DFT results

SCAN+rVV10 run on TlNiGaF6 (space group P312) finished: cell volume V (Z = 1) = 139.9 Å³, volume per atom = 15.54 Å³
MACE-MPA-0 (machine-learned potential) run on SrMoO₄ (strontium molybdate) (space group I4₁/amd, tetragonal) finished: cell volume V (24 atoms) = 421.8 Å³, volume per atom = 17.58 Å³
optPBE-vdW run on CdScZr₄ (space group Cmmm, orthorhombic) finished: cell volume V = 274.6 Å³, number of formula units Z = 2
hybrid DFT (HSE06) run on Ca₂N₂Ni (space group I4/mmm, tetragonal) finished: cell volume V = 155.0 Å³, number of atoms in the cell = 10, volume per atom = 15.50 Å³
DFT (PBEsol) run on ZnPInS4 (space group Imma) finished: cell volume V = 551.6 Å³, number of formula units Z = 4
MACE-MPA-0 (machine-learned potential) run on alpha-PbO2-type germanium dioxide finished: cell volume V (Z = 4) = 114.7 Å³
TM run on Pt₄Sb (space group I4/m, tetragonal) finished: cell volume V = 160.8 Å³, number of formula units Z = 2
r2SCAN+U+rVV10 run on F₁₂Mo₂Zn (space group R-3, rhombohedral) finished: cell volume V (hexagonal axes, Z = 3) = 579.6 Å³
hybrid DFT (HSE06) run on cubic lanthanum oxide finished: cell volume V = 1461 Å³, number of atoms in the cell = 80
SevenNet-l3i5 (machine-learned potential) run on TiHfCN (space group R3m) finished: cell volume V (hexagonal axes, 12 atoms) = 132.9 Å³
DFT (r2SCAN) run on MgNi4Si2 (space group I4/mcm) finished: cell volume V (Z = 4) = 348.6 Å³
PET-OMat-S+D3(BJ) (machine-learned potential) run on Xe (xenon) (space group Fmmm, orthorhombic) finished: cell volume V (8 atoms) = 546.0 Å³
r2SCAN+SOC run on rock salt lead telluride (space group Fm-3m, cubic) finished: cell volume V = 277.9 Å³, number of formula units Z = 4
SevenNet-l3i5 (machine-learned potential) run on rock salt indium nitride (space group Fm-3m, cubic) finished: cell volume V (Z = 4) = 104.5 Å³, volume per atom = 13.07 Å³
DFT (PBEsol) run on CoMn₁₄Ru (space group P4/mmm, tetragonal) finished: cell volume V = 168.5 Å³, number of formula units Z = 1
rev-vdW-DF2 run on O₄PtSi₂ (space group P2₁/c, monoclinic) finished: cell volume V = 149.9 Å³, number of atoms in the cell = 14
SevenNet-l3i5 (machine-learned potential) run on CrMoN₂ (space group R-3m, rhombohedral) (remark: not the ground state; doubtful: it relaxed to a cell whose proportions differ from the given one's by over 8%) finished: cell volume V (hexagonal axes, Z = 3) = 112.1 Å³
DFT-LDA run on CuInNSc₂ (space group P4/mmm, tetragonal) finished: cell volume V = 75.90 Å³, number of atoms in the cell = 5
DFT (r2SCAN) run on InMnRh₂ (space group P4/mmm, tetragonal) finished: cell volume V = 61.04 Å³, number of atoms in the cell = 4, volume per atom = 15.26 Å³
SevenNet-l3i5 (machine-learned potential) run on ClNPt₂ (space group P4₂, tetragonal) finished: cell volume V = 345.8 Å³, number of atoms in the cell = 16, volume per atom = 21.61 Å³
DFT (PBEsol) run on AsGdOZn (space group R-3m, rhombohedral) finished: cell volume V (hexagonal axes, 24 atoms) = 416.7 Å³
hybrid DFT (HSE06) run on FeRh2Ga3 (space group P4/mmm) finished: cell volume V (Z = 1) = 76.94 Å³, volume per atom = 12.82 Å³
PET-OMat-S (machine-learned potential) run on Cu₆Ni₃PtSc₆ (space group P-6, hexagonal) finished: cell volume V (16 atoms) = 258.7 Å³, volume per atom = 16.17 Å³
PET-OMat-S (machine-learned potential) run on C₂PtRb₂ (space group P-3m1, trigonal) finished: cell volume V = 135.6 Å³, number of atoms in the cell = 5, volume per atom = 27.12 Å³